Computed values

Ge2 Na2 Se6 Zn1 (Fmmm), As-for-Se substitution (2-fold site), 1 in 24 by DD-r2SCANH => theoretical widest gap near the Fermi level 1.715 eV, theoretical gap between filled and empty levels 1.715 eV, net spin moment of the cell 1 μB, largest spin moment on one atom 0.398 μB; vs experimental value: undoped Ge2 Na2 Se6 Zn1 (tetragonal): band gap 2.36 eV
Ag2MgSiSe3S (Cm), holes by HSE06 + spin-orbit coupling => highest power factor over relaxation time (300 K) 13 ×10¹⁰ W/(m K² s), highest power factor over relaxation time (600 K) 29 ×10¹⁰ W/(m K² s), highest power factor over relaxation time (900 K) 39 ×10¹⁰ W/(m K² s)
Cl5 Na1 Pu1 (C2/c) by r2SCAN+U => other spins edge below the valence band top 0.21 eV, other spins edge above the conduction band bottom 1.10 eV
Pt4 Rh2 W1 (C2/m) by r2SCAN => field gradient Vzz (W) -2.62 ×10²¹ V/m², field gradient Vzz (Rh) -3.28 ×10²¹ V/m², field gradient's asymmetry (Rh) 0.46